When Ag3Te (space group Pm-3m) is calculated with CHGNet 0.3.0 (machine-learned potential), the unit-cell volume (4 atoms) is 83.57 Å³.

When NiZrGe half-Heusler is calculated with PBE, the unit-cell volume (Z = 4) is 204.5 Å³ and the volume per atom is 17.04 Å³.

When PtMo (space group Pmma, no. 51) is calculated with optB86b-vdW, the unit-cell volume (4 atoms) is 60.60 Å³.

We ran r²SCAN on Cr2CdC (space group R3m) and found that its unit-cell volume (hexagonal axes, Z = 3) is 154.6 Å³ and its volume per atom is 12.88 Å³.

When InIr2Zr (space group Fm-3m, no. 225) is calculated with PET-OMAD-S (machine-learned potential), the unit-cell volume is 270.9 Å³, the number of atoms in the cell is 16 and the volume per atom is 16.93 Å³.

We ran PET-MAD-S 1.6 (machine-learned potential) on cubic magnesium dioxide and found that its unit-cell volume is 113.3 Å³ and its number of formula units Z is 4.

We ran MEAM (force field) on Pt2Mo-type VNi2 (space group Immm) (remark: doubtful: it relaxed to a cell whose proportions differ from the given one's by over 8%) and found that its unit-cell volume is 72.85 Å³, its number of formula units Z is 2 and its volume per atom is 12.14 Å³.

We ran r²SCAN on Zn2MgCe (space group Fm-3m, no. 225) and found that its unit-cell volume (16 atoms) is 337.4 Å³.

When AlB3Sb4 (space group R3m, no. 160) is calculated with r²SCAN, the unit-cell volume (hexagonal axes) is 498.2 Å³ and the number of atoms in the cell is 24.

We ran optB88-vdW on RhLa2Ca2 (space group P4/mmm, no. 123) and found that its unit-cell volume (Z = 1) is 180.5 Å³.

We ran r²SCAN on ordered Si0.75Ge0.25 (space group P-4m2, no. 115) and found that its unit-cell volume (4 atoms) is 82.90 Å³.

When In2TeSe (space group R3m, no. 160) is calculated with MACE-MPA-0+D3(BJ) (machine-learned potential), the unit-cell volume (hexagonal axes) is 391.4 Å³ and the number of formula units Z is 3.

When Sc6La17CaO36 (space group P1, no. 1) is calculated with HSE06, the unit-cell volume is 981.0 Å³ and the number of atoms in the cell is 60.

When WRuO4 (space group Cmmm) is calculated with PBEsol, the unit-cell volume (Z = 2) is 128.3 Å³.

When Pu3Tl5O12 (space group P-62m, no. 189) is calculated with r²SCAN, the unit-cell volume (20 atoms) is 367.2 Å³.

When Mg2PBr (space group R3m) is calculated with LDA, the unit-cell volume (hexagonal axes, Z = 3) is 310.5 Å³ and the volume per atom is 25.88 Å³.

When BeRb2Te2 (space group Ibam, no. 72) is calculated with r2SCAN+rVV10, the unit-cell volume (20 atoms) is 708.0 Å³ and the volume per atom is 35.40 Å³.

We ran PBEsol on NiCoMn2Ba2P4 (space group C222, no. 21) and found that its unit-cell volume is 348.8 Å³ and its number of atoms in the cell is 20.

When AlTaGe (space group Cmcm, no. 63) is calculated with PBEsol, the unit-cell volume is 192.0 Å³, the number of atoms in the cell is 12 and the volume per atom is 16.00 Å³.

When ZnCu2K2O4 (space group I4/mmm, no. 139) is calculated with r²SCAN, the unit-cell volume (Z = 2) is 297.5 Å³ and the volume per atom is 16.53 Å³.

We ran PBEsol on GaIn5P6 (space group C222, no. 21) and found that its unit-cell volume (Z = 2) is 586.5 Å³.

When InNb6Sb (space group Pm-3, no. 200) is calculated with PBEsol, the unit-cell volume is 144.8 Å³, the number of formula units Z is 1 and the volume per atom is 18.10 Å³.

When V2Nb2Ta2C5N (space group Pm, no. 6) is calculated with PBEsol, the unit-cell volume (12 atoms) is 130.4 Å³ and the volume per atom is 10.87 Å³.

We ran PBEsol on dichromium phosphide (Cr2P) (space group Pnma, no. 62) and found that its unit-cell volume (Z = 4) is 137.6 Å³.

We ran r²SCAN on ordered BaSb0.25As0.75 (space group P1, no. 1) and found that its unit-cell volume is 283.4 Å³ and its number of atoms in the cell is 8.

When low-temperature monoclinic BaBiO3 (space group P21/c) is calculated with PET-OMAD-S (machine-learned potential), the unit-cell volume is 328.5 Å³, the number of atoms in the cell is 20 and the volume per atom is 16.43 Å³.

When W2Au (space group C2/m) is calculated with HISS, the unit-cell volume (Z = 4) is 195.5 Å³.

We ran PET-OMat-S+D3(BJ) (machine-learned potential) on KTlCdSiS4 (space group I222) and found that its unit-cell volume is 379.6 Å³ and its number of formula units Z is 2.

When cubic rubidium tetrahydridoborate (space group F-43m, no. 216) is calculated with MS2, the unit-cell volume (Z = 4) is 330.7 Å³.

We ran r2SCAN+U on MnFe3Cr2P6O24 (space group P1, no. 1) and found that its unit-cell volume (36 atoms) is 421.6 Å³.

When rutile TaO2 (space group P42/mnm) is calculated with PBEsol, the unit-cell volume is 70.08 Å³, the number of atoms in the cell is 6 and the volume per atom is 11.68 Å³.

We ran PET-OMat-S (machine-learned potential) on PtMoTiHf (space group P4mm, no. 99) and found that its unit-cell volume is 68.04 Å³ and its number of atoms in the cell is 4.